DFT results

## Ca3Zn3Te2O12 (space group Ia-3d), antisite Te on the Zn sublattice
r²SCAN with HSE06 band edges results
remark: further charges may be stable
unpaired electron number in the q = +4 state: 0.00
unpaired electron number in the q = +2 state: 0.00
unpaired electron number in the q = +1 state: 1
unpaired electron number in the q = 0 state: 0.00

## Sr2CaP2 (space group Ibam), substitutional Cr on the Ca site
r²SCAN+rVV10 with HSE06 band edges results
unpaired electron number in the q = +2 state: 2
unpaired electron number in the q = +1 state: 3
unpaired electron number in the q = 0 state: 4
unpaired electron number in the q = -1 state: 5

## wurtzite beryllium selenide, substitutional Mn on the Be site
r²SCAN with HSE06 band edges results
remark: further charges may be stable
unpaired electron number in the q = 0 state: 5
unpaired electron number in the q = -1 state: 4

## MgAl2TiO6 (space group R3), Ga on Ti's site
r²SCAN with HSE06 band edges results
remark: further charges may be stable
unpaired electron number in the q = 0 state: 1
unpaired electron number in the q = -1 state: 0.00

## delafossite CuAlO2 (space group R-3m), interstitial H
r²SCAN with HSE06 band edges results
unpaired electron number in the q = +1 state: 0.00
unpaired electron number in the q = 0 state: 1
unpaired electron number in the q = -1 state: 0.00

## Ba2LaSbO6 (space group R-3), Ba vacancy
r²SCAN with HSE06 band edges results
remark: further charges may be stable
unpaired electron number in the q = +2 state: 0.00
unpaired electron number in the q = -1 state: 1
unpaired electron number in the q = -2 state: 0.00

## Ca3InP3 (space group Pnma), In vacancy
r²SCAN with HSE06 band edges results
remark: further charges may be stable
unpaired electron number in the q = +3 state: 0.00
unpaired electron number in the q = +1 state: 0.00
unpaired electron number in the q = -2 state: 1
unpaired electron number in the q = -3 state: 0.00

## Zn2SeS (space group P-4m2), Se self-interstitial
r²SCAN with HSE06 band edges results
unpaired electron number in the q = +2 state: 0.00
unpaired electron number in the q = +1 state: 1
unpaired electron number in the q = 0 state: 0.00

## FePS (space group P21/c), S vacancy
r²SCAN with HSE06 band edges results
unpaired electron number in the q = +1 state: 1
unpaired electron number in the q = -1 state: 1

## MgCdZn2Se4 (space group I-42m), Cd vacancy
r²SCAN+rVV10 with HSE06 band edges results
remark: further charges may be stable
unpaired electron number in the q = +2 state: 0.00
unpaired electron number in the q = -1 state: 1
unpaired electron number in the q = -2 state: 0.00

## magnesium orthosilicate (space group P-3m1), substitutional P on the Si site
r²SCAN with HSE06 band edges results
unpaired electron number in the q = +1 state: 0.00
unpaired electron number in the q = 0 state: 1
unpaired electron number in the q = -1 state: 0.00

## SbOF3 (space group P-1), F vacancy, on the 2i (0.4, 0.13, 0.27) site
r²SCAN+rVV10 with HSE06 band edges results
unpaired electron number in the q = +1 state: 0.00
unpaired electron number in the q = 0 state: 1
unpaired electron number in the q = -1 state: 0.00

## Ag2MgSnS4 (space group P-42m), antisite Sn on the Mg sublattice
r²SCAN with HSE06 band edges results
remark: further charges may be stable
unpaired electron number in the q = +2 state: 0.00
unpaired electron number in the q = +1 state: 1
unpaired electron number in the q = 0 state: 0.00

## HfSnS3 (space group Pnma), S vacancy, site 4c at 0.27 0.25 0.22
r²SCAN+rVV10 with HSE06 band edges results
remark: further charges may be stable
unpaired electron number in the q = +2 state: 0.00
unpaired electron number in the q = +1 state: 1
unpaired electron number in the q = 0 state: 0.00

## CuMg2AlSe4 (space group I-42m), substitutional Sc on the Mg site
r²SCAN with HSE06 band edges results
remark: further charges may be stable
unpaired electron number in the q = +1 state: 0.00
unpaired electron number in the q = 0 state: 1

## magnesium cyanamide (space group P63/mmc), substitutional Zn on the Mg site
r²SCAN with HSE06 band edges results
unpaired electron number in the q = 0 state: 0.00
unpaired electron number in the q = -1 state: 1

## Cs2Sn(NH2)6 (space group P-3), substitutional Al on the Sn site
r²SCAN+rVV10 with HSE06 band edges results
unpaired electron number in the q = +1 state: 0.00
unpaired electron number in the q = 0 state: 1
unpaired electron number in the q = -1 state: 0.00

## Pb5ZrTi4O15 (space group Cmm2), Eu on Pb's site, site 4e at 0 0.2 -0.01
r²SCAN with HSE06 band edges results
unpaired electron number in the q = +1 state: 6
unpaired electron number in the q = 0 state: 7

## CdGaPS (space group R3m), substitutional Eu on the Cd site
r²SCAN with HSE06 band edges results
unpaired electron number in the q = +1 state: 6
unpaired electron number in the q = 0 state: 7

## tetragonal zircon bismuth vanadate (space group I41/amd), substitutional Cl on the O site
r²SCAN with HSE06 band edges results
remark: further charges may be stable
unpaired electron number in the q = +1 state: 0.00
unpaired electron number in the q = 0 state: 1

## BaGeOF4 (space group Pbcm), substitutional K on the Ba site
r²SCAN with HSE06 band edges results
remark: further charges may be stable
unpaired electron number in the q = 0 state: 1
unpaired electron number in the q = -1 state: 0.00

## BaNb2O6 (space group Pbam), Cl on O's site, site 4h at 0.2 0.54 0.5
r²SCAN with HSE06 band edges results
remark: further charges may be stable
unpaired electron number in the q = +1 state: 0.00
unpaired electron number in the q = 0 state: 1

## Cd5SeS4 (space group R3m), S on Cd's site, site 3a at 0 0 0.8
r²SCAN+rVV10 with HSE06 band edges results
remark: further charges may be stable
unpaired electron number in the q = +1 state: 1
unpaired electron number in the q = 0 state: 0.00
unpaired electron number in the q = -1 state: 1
unpaired electron number in the q = -2 state: 0.00

## silver gallium telluride (space group I-42d), Ga vacancy
r²SCAN+rVV10 with HSE06 band edges results
unpaired electron number in the q = 0 state: 1
unpaired electron number in the q = -1 state: 2
unpaired electron number in the q = -2 state: 1
unpaired electron number in the q = -3 state: 0.00